At the GFN1-xTB (tight binding) level, GaAl$_2$As$_3$ in I-4m2 shows a unit cell volume (Z = 2) of 269.2 Å³.
At the r2SCAN level, Ta4Nb2Mo3W3 in I4/mmm shows a volume of the conventional unit cell of 401.2 Å³ and a number of formula units Z of 2.
At the PBEsol level, K$_4$ZnBi$_2$ in R-3m shows a unit cell volume (hexagonal axes) of 917.0 Å³, a number of formula units Z of 3 and a volume per atom of 43.66 Å³.
According to PBE, orthorhombic dimolybdenum carbide has a unit cell volume of 150.1 Å³ and a number of atoms in the cell of 12.
According to r2SCAN+rVV10, C$_{14}$H$_{10}$O$_4$S$_2$ in C2/c has a conventional cell volume of 1236 Å³ and a number of formula units Z of 4.
At the PBEsol level, Ag$_4$SiCO$_6$ in Pm shows a volume of the conventional unit cell of 148.5 Å³ and a number of formula units Z of 1.
At the optPBE-vdW level, SrCaPtAg in C2 shows a unit cell volume of 215.6 Å³ and a number of formula units Z of 2.
At the PET-MAD-S 1.6 (machine-learned potential) level, Pd$_2$Te$_2$SeS in Pm shows a cell volume of 131.7 Å³, a number of formula units Z of 1 and a volume per atom of 21.95 Å³.
According to r2SCAN+rVV10, Bi$_2$InO$_6$ in P321 has a conventional cell volume of 367.2 Å³, a number of atoms in the cell of 27 and a volume per atom of 13.60 Å³.
According to PET-OMAD-S+D3(BJ) (machine-learned potential), AlPGeS in P3m1 has a unit-cell volume of 80.35 Å³, a number of atoms in the cell of 4 and a volume per atom of 20.09 Å³.
According to MACE-MPA-0 (machine-learned potential), LaPt$_2$CuSi$_2$ in P-3m1 has a volume of the conventional unit cell of 107.4 Å³, a number of formula units Z of 1 and a volume per atom of 17.91 Å³.
At the r2SCAN+rVV10 level, LiLa$_4$Te$_5$ in I4 shows a unit cell volume of 657.4 Å³ and a number of atoms in the cell of 20.
According to r2SCAN, LiTaF$_3$ in P6$_3$/mmc has a volume of the unit cell (10 atoms) of 171.9 Å³ and a volume per atom of 17.19 Å³.
According to r2SCAN, Al$_{10}$Si$_2$O$_{19}$ in Pm has a cell volume (Z = 1) of 344.7 Å³ and a volume per atom of 11.12 Å³.
At the HSE06 level, Li$_3$PSSe$_3$ in Cm shows a cell volume V of 352.6 Å³, a number of formula units Z of 2 and a volume per atom of 22.04 Å³.
According to PBEsol, Li$_3$Co$_2$Pt$_7$Ga$_4$ in P4/nmm has a unit cell volume of 421.8 Å³ and a number of formula units Z of 2.
According to PBEsol, lithium hydride in Fm-3m has a unit cell volume (8 atoms) of 64.16 Å³.
At the r2SCAN+rVV10 level, Ba$_2$LaSe$_3$ in P-3m1 shows a unit-cell volume (6 atoms) of 196.9 Å³ and a volume per atom of 32.81 Å³.
At the r2SCAN level, Ce3AgGeS7 in P63 shows a cell volume of 547.2 Å³ and a number of formula units Z of 2.
At the PET-OMAD-S (machine-learned potential) level, Pb$_5$S$_2$SeTe$_2$ in C2/m shows a conventional cell volume of 584.1 Å³ and a number of formula units Z of 2.
At the r2SCAN level, KLu$_2$Zn$_4$Ge$_2$ in P-3m1 shows a unit cell volume of 193.0 Å³, a number of atoms in the cell of 9 and a volume per atom of 21.44 Å³.
According to r2SCAN, TiRuNbN$_3$ in P3m1 has a conventional cell volume (6 atoms) of 60.86 Å³ and a volume per atom of 10.14 Å³.
According to PET-OMat-S (machine-learned potential), WAl$_5$ in P6$_3$22 has a cell volume (12 atoms) of 184.8 Å³ and a volume per atom of 15.40 Å³.
At the PET-OMAD-S (machine-learned potential) level, WO3 in P-421m shows a volume of the unit cell (16 atoms) of 222.9 Å³.